{"formula": "orthorhombic Fr2PdPo2", "sg": "Immm", "xc": "r2SCAN+rVV10", "volume per atom [Å³/atom]": 41.7}
{"formula": "tetragonal Ge3La2Pt4Si", "sg": "P-4m2", "xc": "DFT (r2SCAN)", "volume per atom [Å³/atom]": 19.2}
{"formula": "FeAl3Sb4", "sg": "P-4m2", "xc": "DFT (r2SCAN)", "volume per atom [Å³/atom]": 28.9}
{"formula": "orthorhombic CS2 (carbon bisulfide)", "sg": "Cmce", "case": "at p = 1 GPa", "xc": "r2SCAN+rVV10", "volume per atom [Å³/atom]": 22.8}